the manganese gallium oxide MnGa2O4 [I-4, No. 82] (T/K = 600) was studied in r2SCAN+U, where its median phonon MFP for thermal transport equals 30 nm, its thermal-conductivity-weighted median phonon group velocity equals 2.9 km s⁻¹ and its median phonon lifetime (heat-carrying modes) equals 9.1 ps.

the yttrium germanide Y3Ge5 [Fdd2, No. 43] (T/K = 300) was studied in r2SCAN meta-GGA, where its median phonon MFP for thermal transport equals 12 nm, its thermal-conductivity-weighted median phonon group velocity equals 2.4 km s⁻¹ and its median phonon lifetime (heat-carrying modes) equals 4.7 ps.